Calculated properties

| compound | space group | system | functional | vacancy-induced change in total magnetic moment [μ_B] |
|---|---|---|---|---|
| defect chalcopyrite CdAl2Se4 | I-4, tetragonal | neutral Cd vacancy (VCd) | r2SCAN | 2 |
| SrLa7GaAl7O24 | R3, rhombohedral | neutral O vacancy (VO) | r2SCAN | 0.00 |
| Fe-Co-Pd compound FeCo2Pd3 | P4/mmm, tetragonal | neutral Fe vacancy (VFe) | r2SCAN | -3.79 |
| copper gallium selenide (CuGa5Se4) | I-4, tetragonal | neutral Cu vacancy (VCu) | r2SCAN+rVV10 | 0.96 |
| Si2Se | Cmcm, orthorhombic | neutral Se vacancy (VSe) | r2SCAN | 0.19 |
| ordered Sc2.5In0.5N2 | R-3m, rhombohedral | neutral N vacancy (VN) | r2SCAN | 0.00 |
| cesium neptunium oxide (Cs2NpO4) | I4/mmm, tetragonal | neutral O vacancy (VO) | r2SCAN+U | 0.00 |
| BaLaGa3O7 | Cmm2 | neutral O vacancy | HSE06 | 0.00 |
| barium strontium arsenide (Ba2SrAs4) | Fdd2, orthorhombic | neutral Ba vacancy (VBa) | r2SCAN+rVV10 | 0.00 |
| Mn8Sb15AsO33 | Pm, monoclinic | neutral O vacancy (VO) | r2SCAN+U | 0.00 |
| L21 Co2TiAl | - | neutral Co vacancy (VCo) | r2SCAN | 1.83 |
| Tc-Ni-Pd compound Tc6Ni3Pd5 | P-6, hexagonal | neutral Ni vacancy (VNi) | r2SCAN | 0.00 |
| cerium zinc zirconium nitride (Ce2ZnZr5N10) | Cm, monoclinic | neutral N vacancy (VN) | r2SCAN | 0.00 |
| Mg2RuZn3 | R-3m | neutral Zn vacancy | r2SCAN | 0.00 |
| copper gallium selenide (CuGa3Se5) | C222, orthorhombic | neutral Cu vacancy (VCu) | r2SCAN+rVV10 | 1 |
| Pd-Ga compound PdGa2 | Im-3m, cubic | neutral Pd vacancy (VPd) | r2SCAN | 0.00 |